Computed values

DFT-r2SCAN predicts that ZrPt4 [Imma, #74] has a field gradient Vzz (Zr) of 2.61 ×10²¹ V/m², a field gradient's asymmetry (Zr) of 0.23, a quadrupole coupling size (Zr) of 11.1 MHz and a highest NQR line (Zr) of 3.29 MHz.
DFT-r2SCAN predicts that Sr3CdPtO6 [R-3c, #167] has a field gradient Vzz (Sr) of -4.00 ×10²¹ V/m², a field gradient's asymmetry (Sr) of 0.63, a quadrupole coupling size (Sr) of 29.5 MHz, a highest NQR line (Sr) of 4.76 MHz, a field gradient Vzz (Cd) of -9.56 ×10²¹ V/m² and a field gradient's asymmetry (Cd) of 0.00.